Within r²SCAN, CeY2Nb3O12 (space group C2/c) (remark: the magnetic order is undecided) is found to have a magnetic moment of 1.00 μB/formula unit.